At the HSE06 with r²SCAN's spin-orbit shift level, monolayer MoO3 stacked on monolayer SnS2 shows a calculated lower sheet's gap of 2.46 eV and a calculated upper sheet's gap of 3.04 eV.
According to HSE06 with r²SCAN's spin-orbit shift, LaOBr on PdSe2 has a calculated lower sheet's gap of 2.25 eV and a calculated upper sheet's gap of 5.54 eV.
According to HSE06 with r²SCAN's spin-orbit shift, SnSe on WS2 has a calculated lower sheet's gap of 2.04 eV and a calculated upper sheet's gap of 1.51 eV.
At the HSE06 with r²SCAN's spin-orbit shift level, PtSeTe on Mo0.75W0.25Se2 shows a calculated lower sheet's gap of 1.776 eV and a calculated upper sheet's gap of 1.131 eV.
According to HSE06 with r²SCAN's spin-orbit shift, WTeSe on Mo0.5W0.5Se2 has a calculated lower sheet's gap of 1.759 eV and a calculated upper sheet's gap of 1.493 eV.
At the HSE06 with r²SCAN's spin-orbit shift level, monolayer SnSe2 stacked on monolayer CdPSe3 shows a calculated lower sheet's gap of 2.37 eV and a calculated upper sheet's gap of 1.45 eV.
At the HSE06 with r²SCAN's spin-orbit shift level, monolayer PtTeSe stacked on monolayer WSeS shows a calculated lower sheet's gap of 1.90 eV and a calculated upper sheet's gap of 1.13 eV.
At the HSE06 with r²SCAN's spin-orbit shift level, SrFI on CdI2 shows a calculated lower sheet's gap of 3.12 eV and a calculated upper sheet's gap of 5.42 eV.
According to HSE06 with r²SCAN's spin-orbit shift, monolayer BiITe stacked on monolayer WSi2N4 has a calculated lower sheet's gap of 2.73 eV.
At the HSE06 with r²SCAN's spin-orbit shift level, monolayer HfSSe stacked on monolayer MoSe2 shows a calculated lower sheet's gap of 1.795 eV and a calculated upper sheet's gap of 1.411 eV.
According to HSE06 with r²SCAN's spin-orbit shift, monolayer MoTeS stacked on monolayer PtTeS has a calculated lower sheet's gap of 1.230 eV and a calculated upper sheet's gap of 1.490 eV.
At the HSE06 with r²SCAN's spin-orbit shift level, monolayer BiOI stacked on monolayer InSe shows a calculated lower sheet's gap of 2.39 eV and a calculated upper sheet's gap of 2.01 eV.